DFT results

AgZn (R-3m)
functional: MACE-MPA-0 (machine-learned potential)
unit cell volume (hexagonal axes, Z = 3): 98.58 Å³
volume per atom: 16.43 Å³

trigonal F6LiV (P-31c, #163)
functional: r²SCAN+U+rVV10
unit-cell volume (16 atoms): 197.0 Å³
volume per atom: 12.31 Å³

tetragonal Pt2TiV (P4/mmm, #123)
functional: r2SCAN
unit-cell volume: 59.44 Å³
number of formula units Z: 1

triclinic AuCdCuGeS3Te (P1, #1)
functional: MACE-MPA-0 (machine-learned potential)
unit cell volume (8 atoms): 192.2 Å³
volume per atom: 24.02 Å³